When Cu$_2$SnTe$_3$(121)/ScAlN$_2$(100) [wurtzite (11-20)] is calculated with r²SCAN+rVV10 (remark: this method failed a lab check: work of separation), the interface separation energy is 1.21 J/m2.

We ran r²SCAN+rVV10 on the Cu(111)/wurtzite-structured GaN(11−20) interface (remark: this method failed its lab check) and found that its work of interfacial separation per unit area is 1.82 J/m2, its work of adhesion (lesser of the work of separation and twice the metal surface energy) is 1.82 J/m2 and its contact angle (CA) is 91 °.

We ran r²SCAN+rVV10 on the Ta(110)/TiAl-terminated antiperovskite-structured Ti$_3$AlN(111) interface and found that its work of interfacial separation per unit area is 4.86 J/m2, its work of adhesion (lesser of the work of separation and twice the metal surface energy) is 4.86 J/m2, its contact angle (CA) is 46 ° and its interlayer distance at the interface is 2.29 Å.

When Ru$_2$Si(010)/SrBi$_2$O$_4$(100) is calculated with r²SCAN+rVV10 (remark: this method failed a lab check: work of separation), the interface separation energy is 1.01 J/m2.

We ran r²SCAN+rVV10 on BaSiN$_2$(010)/NaCl(110) and found that its interface separation energy is 0.386 J/m2, its shortest film–substrate distance is 2.62 Å and its interface dipole Δ is -1.24 eV.

When Fm-3m LiI(110) on I41/amd ZrSiO4(100) is calculated with r²SCAN+rVV10, the interface separation energy is 0.97 J/m2, the shortest film–substrate distance is 1.86 Å and the interface dipole Δ is 0.02 eV.

When Ta$_2$N(0001)/ThIr$_5$(0001) is calculated with r²SCAN+rVV10, the interface separation energy is 7.08 J/m2, the shortest film–substrate distance is 2.62 Å and the work function difference (film minus the substrate) is -0.554 eV.

We ran r²SCAN+rVV10 on Na(111)/Au(111) and found that its interface separation energy is 1.50 J/m2, its shortest film–substrate distance is 2.84 Å and its work function difference (film minus the substrate) is -2.50 eV.